Simulation summary

Formula; Space group; Method; Remark; Result
Cd3SO6; P2_1/m, no. 11; LDA; -; cell volume V (20 atoms) 251.0 Å³
YNiO(BO3); Pnma, no. 62; r2SCAN+U; -; "cell volume V 312.8 Å³; number of atoms in the cell 28; volume per atom 11.17 Å³"
Fe5Co6Pt2Ni; P4mm, no. 99; EAM (force field); -; cell volume V (Z = 1) 160.7 Å³
TaTi2W3; P4/mmm, no. 123; LDA; -; cell volume V (6 atoms) 93.20 Å³
Sc4PTe4; I4/m, no. 87; GGA-PBEsol; -; cell volume V (Z = 2) 456.2 Å³
RbKCu2Se2; P-3m1; LDA; -; "cell volume V 141.0 Å³; number of formula units Z 1"
AlSb; F-43m; PET-OMAD-S (machine-learned potential); -; "cell volume V 233.2 Å³; number of atoms in the cell 8"
Mg2LuBiO6; R3, no. 146; r²SCAN; -; "cell volume V (hexagonal axes) 360.5 Å³; number of atoms in the cell 30"
TiWGe2Si2; C2, no. 5; GGA-PBE; -; "cell volume V (Z = 2) 180.2 Å³; volume per atom 15.02 Å³"
LaCe3Pt16In4; P-43m, no. 215; r²SCAN; -; "cell volume V 446.2 Å³; number of atoms in the cell 24"
CaTlInPbI6; R3, no. 146; r²SCAN; -; "cell volume V (hexagonal axes) 1359 Å³; number of formula units Z 3"
CaFe2SiN4; Pmn2_1, no. 31; r²SCAN; -; "cell volume V 189.3 Å³; number of formula units Z 2"
NaTlFe2S4; Cm, no. 8; r²SCAN; "not the ground state; doubtful"; "cell volume V 336.2 Å³; number of atoms in the cell 16"
SrRuN2; P4/nmm; optB88-vdW; -; cell volume V (Z = 2) 117.5 Å³
CaZnGa2; R-3m; GGA-PBEsol; -; "cell volume V (hexagonal axes) 244.3 Å³; number of atoms in the cell 12"
In4Al2N3P3; C222, no. 21; r2SCAN+rVV10; -; "cell volume V 434.3 Å³; number of formula units Z 2"
Sr2ZnGeS5; Pbca, no. 61; r²SCAN; -; "cell volume V 1763 Å³; number of atoms in the cell 72"
YTiN; P6_3/mmc, no. 194; r²SCAN; -; "cell volume V 193.4 Å³; number of formula units Z 4"
Cr9Os5Pt; Cmm2, no. 35; GGA-PBE; -; "cell volume V 789.6 Å³; number of formula units Z 4; volume per atom 13.16 Å³"
ordered BaAgAs0.5Sb0.5; P-6m2, no. 187; r²SCAN; -; "cell volume V 179.3 Å³; number of atoms in the cell 6; volume per atom 29.88 Å³"
Ir3B; P6_3/mmc, no. 194; r²SCAN; -; "cell volume V 99.44 Å³; number of formula units Z 2"
FrCuUS3; Cmcm, no. 63; r2SCAN+rVV10; -; cell volume V (24 atoms) 643.0 Å³
MgSb2VO6; R3, no. 146; PBE+U; -; "cell volume V (hexagonal axes) 399.9 Å³; number of atoms in the cell 30; volume per atom 13.33 Å³"
K2RbTlI4; P2/m, no. 10; r²SCAN; -; "cell volume V 367.3 Å³; number of formula units Z 1"